DFT results

Q: What does r2SCAN give for Ca2GaSbO6 (#14)?
A: The convex hull distance ΔE_hull is 0.0 meV per atom, the cohesion energy is 5.15 eV per atom, the theoretical density is 5.33 g/cm³ and the formation energy per atom including spin-orbit coupling is -2.484 eV per atom.

Task: estimate the r2SCAN result for HfZrRh (Cmcm).
Answer: absolute value of the nuclear quadrupole coupling constant of zirconium 15.0 MHz, position of the highest-frequency peak in the zirconium NQR spectrum 4.48 MHz, EFG V_zz (Rh) -2.18 ×10²¹ V/m² and Rh quadrupolar asymmetry parameter η_Q 0.03

Q: What does r2SCAN+rVV10 give for In2Sn2Bi (#139)?
A: The per-atom electron population of the occupied In(5s) states is 1.5, the occupied In 5s band centre relative to E_F is -4.31 eV, the per-atom electron population of the occupied In(5p) states is 1.6, the per-atom electron population of the occupied Sn(5s) states is 1.6, the occupied Sn 5s band centre relative to E_F is -6.52 eV and the per-atom electron population of the occupied Sn(5p) states is 2.3.

Task: estimate the r2SCAN+rVV10 result for CsK2TlI4 (#10).
Answer: convex hull distance ΔE_hull 30 meV per atom, cohesion energy 2.80 eV per atom, theoretical density 4.16 g/cm³ and formation energy per atom including spin-orbit coupling -1.416 eV per atom

Q: What does r2SCAN give for a (201)-oriented surface of scandium oxide (#33)?
A: The surface energy per unit area is 1.47 J m⁻².

Task: estimate the r2SCAN with the coupling to phonons result for Sc8O6N (#225) (spin-orbit: if heavy).
Answer: Sommerfeld coefficient γ (r2SCAN, SOC-corrected where applicable) 18.39 mJ/(mol K²)

Q: What does r2SCAN give for a (10-11)-oriented surface of β-tungsten disilicide (remark: may be polar)?
A: The surface energy per unit area is 2.02 J m⁻².

Task: estimate the r2SCAN result for DyMg (#221).
Answer: Dy 5d partial density of states at the Fermi level per eV per Dy atom 1.87